[PET-OMat-S (machine-learned potential)] SrLuCo4Ge4 (Cmmm, no. 65): V/N = 16.4 Å³/atom
[DFT-PBEsol] ordered Hg0.25Zn0.75S0.75Te0.25 (R3m, no. 160), +1.6% uniaxial strain along [1-100], other dimensions held: energy relative to the unstrained structure = 1.479 meV atom⁻¹, σ (uniaxial, tension positive) = 1.385 GPa
[HSE06+D3(BJ)] ZrSn3S8 (R-3m): me* = 0.40 m_e
[r2SCAN+rVV10] Sn2Se2S (Immm, no. 71): N(EF) = 0.34 per eV per atom
[DFT-r2SCAN] YVFe11 (Imm2): volumetric mass density = 7.24 g/cm^3, formation energy with respect to competing phases = 27 meV atom⁻¹, cohesive energy of the solid = 4.65 eV per atom, electronic DOS g(EF) = 0.43 per eV per atom
[r2SCAN+rVV10] I4/mcm Mo5Si3(100) on P42/mnm MgTa2O6(100) (remark: this method failed a lab check: work of separation): work of separation = 1.53 J m-2
[DFT-PBEsol] PInO3 (Pnma, no. 62) (remark: without LO-TO splitting): ω_max(Γ) = 838 cm-1
[HSE06 + SOC] tetragonal MgF2, valence-band holes: thermoelectric power (TEP) at room temperature with doping of 1e+18 per cubic centimetre = 635 uV/K, thermoelectric power (TEP) at room temperature with doping of 1e+19 per cubic centimetre = 437 uV/K, thermoelectric power (TEP) at room temperature with doping of 1e+20 per cubic centimetre = 245 uV/K, thermoelectric power (TEP) at room temperature with doping of 1e+21 per cubic centimetre = 89 uV/K
[r2SCAN with HSE06 band edges] MgAgSb (I-4c2, no. 120), substitutional Li impurity at the Mg site: acceptor level (−1/0) above Ev = 0.00 eV, acceptor level (−1/0) below Ec = 0.29 eV
[DFT (LDA)] hexagonal-diamond Ge (P63/mmc), -2% uniaxial strain along [1-100]: lowest Γ-point phonon frequency excluding acoustic modes (imaginary reported as negative) = 48.50 cm-1
[r2SCAN+rVV10] Cmcm TaB(001) on R-3c In5Cl9(10-11): shortest nearest-neighbour distance across the interface = 2.42 Å, interface dipole Δ = -0.93 eV
[DFT-r2SCAN] SrPuO3 (Pnma, no. 62): electron effective mass along c = 4.2 m_e, electron mass parallel to the a-axis = 4.3 m_e, electron effective mass along [010] = 15 m_e
[DFT-PBEsol] Hf2MoPt (P4/mmm, no. 123): direction-averaged ρλ = 11.53 10⁻¹⁶ Ω m², product of resistivity and electron mean free path in the ab plane = 10.03 10⁻¹⁶ Ω m², bulk resistivity × MFP, c direction = 16.45 10⁻¹⁶ Ω m², ν (Hill average) = 0.332, vL (polycrystal) = 4.313 km/s, polycrystalline shear wave velocity = 2.163 km/s
[DFT-PBEsol] CrAl4C4 (P21/m, no. 11): V/N = 10.8 Å³/atom
[DFT-r2SCAN] Ca3LaFe4C4 (I4mm, no. 107), -1.5% biaxial strain in the (100) plane, other dimensions held: lowest Γ-point phonon frequency excluding acoustic modes (imaginary reported as negative) = 88.16 cm-1
[DFT-r2SCAN] BaLaPd2In4 (Amm2, no. 38): single-crystal elastic constant C11 = 82.4 GPa, single-crystal elastic constant C12 = 63.6 GPa, single-crystal elastic constant C13 = 35.8 GPa, single-crystal elastic constant C22 = 103 GPa, single-crystal elastic constant C23 = 53.3 GPa, single-crystal elastic constant C33 = 55.3 GPa
[DFT-r2SCAN] MgPdPt (Pm): average Bader charge of Mg = 1.61 e, average Bader charge of Pd = -0.69 e, average Bader charge of Pt = -0.92 e
[DFT-r2SCAN] CaNi2Al5 (Immm, no. 71): absolute value of the nuclear quadrupole coupling constant of nickel = 4.54 MHz, Ni NQR frequency ν_NQR (highest line) = 2.27 MHz
[DFT-r2SCAN] AlTi2V2S8 (Imm2, no. 44): mh* along a = 3.2 m_e, hole effective mass along b = 4.3 m_e, c-axis hole effective mass = 6.2 m_e
[r2SCAN+rVV10] Ba2TiO4 (P21/c), Lu substituting for Ba (8-fold site), 1 in 8 (remark: doubtful: it includes the strain energy of another functional's geometry): energy of substitution = 0.36 eV
[DFT-r2SCAN] CaSnO3 (R-3c, no. 167) (remark: has imaginary modes; without LO-TO splitting): ω_max(Γ) = 758 cm-1
[AFQMC] RbIO3 (R3m, no. 160): cohesive energy of the solid = 3.099 eV per atom
[r2SCAN+rVV10] Ni2Te3 (R-3m): L* (CIELAB colour) = 83, CIELAB a* = -1, CIELAB b* = 7, C* (CIELAB color) = 7
[DFT-r2SCAN] Al2SiTe (I-42d, no. 122), (211) surface plane: surface energy γ = 0.79 J m-2